When tetragonal Pt9PdV2 [P4/mmm] is calculated with r2SCAN, the largest local spin moment inside an integration sphere is 1.38 μB.
When trigonal PtFeSbO6 [P-31c] is calculated with r²SCAN+U, the electron effective mass m* is 7.10 mₑ.
When Mg_Al in tetragonal AlGaMgO4 [P4122] is calculated with the study of a defect (r²SCAN, against HSE06's band edges, with one trapped carrier's self-interaction removed), the defect formation energy at mid-gap under the most favorable growth conditions is 0.39 eV.
We ran CAM-B3LYP on zircon-type YAsO4 [I41/amd] (on the r2SCAN structure) and found that its computed energy band gap is 9.37 eV.
When orthorhombic AuPdRhZr [Pmmm] is calculated with PBEsol, the near-Fermi-level density of states (DOS, window half-width ≈ 0.2 eV) is 0.186 states/eV per atom and the average electron speed at the Fermi level is 3.706 10⁵ m/s.
When AlAs (100) covered by MgO (100), lattice match 2 is calculated with r²SCAN+rVV10, the work of separation W_sep is 1.05 J m-2, the shortest interatomic distance across the interface is 1.83 Å and the interface dipole is -2.56 eV.
When monoclinic PtPd6Ba2P [C2/m] is calculated with r2SCAN, the CIELAB lightness is 77, the a* (CIELAB colour) is -1, the CIE b* is 1 and the colour coordinate C* (CIELAB) is 2.
We ran r²SCAN+U on tetragonal NiZnCaF6 [P42nm] and found that its bulk modulus B_0 is 100 GPa.
When monoclinic ZnHg3Cd2S6 [Cm] is calculated with PBEsol, the formation energy is -0.44 eV per atom.
We ran r2SCAN on monoclinic Zn2Mg3Ba [C2/m] and found that its width of the hyperbolic region is 0.00 eV and its interband ε_2 averaged over 800–2500 nm is 40.
When orthorhombic SnHgS [Cmcm] is calculated with HSE06 with spin–orbit coupling, the intrinsic a-axis conductivity normalised by the relaxation time τ at 300 K is 30 ×10¹⁸ per Ω m s, the intrinsic a-axis conductivity normalised by the relaxation time τ at 600 K is 32 ×10¹⁸ per Ω m s, the intrinsic a-axis conductivity normalised by the relaxation time τ at 900 K is 35 ×10¹⁸ per Ω m s, the σ_b/τ (undoped, 300 K) is 23 ×10¹⁸ per Ω m s, the σ_b/τ (undoped, 600 K) is 25 ×10¹⁸ per Ω m s and the σ_b/τ (undoped, 900 K) is 29 ×10¹⁸ per Ω m s.
We ran PBEsol on rhombohedral CdB2GeO6 [R-3] and found that its electron effective mass m* is 0.48 mₑ.